Computed values

r2SCAN gives TlPuO3 (Fd-3m) a Pu–O nearest-neighbor distance of 2.14 angstrom and a Tl–O nearest-neighbor distance of 2.84 angstrom.